With HSE, we obtain for Mg1 S2 Zn1 (No. 33) a volume of the conventional unit cell of 341.6 Å³ and a number of formula units Z of 4.
With r²SCAN, we obtain for PbF2 (P4/nmm) a volume of the conventional unit cell of 93.51 Å³ and a number of atoms in the cell of 6.
With r²SCAN, we obtain for Ag1 Ca1 P1 (No. 189) a volume of the conventional unit cell of 179.1 Å³ and a number of atoms in the cell of 9.
With r²SCAN, we obtain for LaPt3B (Pm-3m) a volume of the conventional unit cell of 85.59 Å³ and a number of atoms in the cell of 5.
With r²SCAN, we obtain for Co3RuIr12 (P4/mmm) a volume of the conventional unit cell of 218.7 Å³ and a number of atoms in the cell of 16.
Calculations on Ga2 In1 Ni3 (No. 164) with r²SCAN yield a volume of the conventional unit cell of 79.14 Å³ and a number of atoms in the cell of 6.
With GGA-PBE, we obtain for In3 Ni2 Sr1 (No. 191) a volume of the conventional unit cell (6 atoms) of 130.6 Å³.
With PET-OMAD-S (machine-learned potential), we obtain for Ge3 Nb2 Si1 Ta4 Zr2 (No. 107) a volume of the conventional unit cell of 418.2 Å³ and a number of atoms in the cell of 24.
Calculations on Ca1 La3 Mg5 (No. 129) with r²SCAN yield a volume of the conventional unit cell (Z = 8) of 2190 Å³.
With MACE-MPA-0 (machine-learned potential), we obtain for Cd2 Ge3 O12 Sn1 Zn2 (No. 146) a volume of the conventional unit cell (hexagonal axes) of 693.3 Å³ and a number of formula units Z of 3.
With r²SCAN+rVV10, we obtain for Cs2MgTe2 (P42/mcm) a volume of the conventional unit cell of 437.7 Å³ and a number of formula units Z of 2.
Calculations on Ge1 Pd2 (No. 62) with r²SCAN yield a volume of the conventional unit cell of 362.6 Å³ and a number of formula units Z of 8.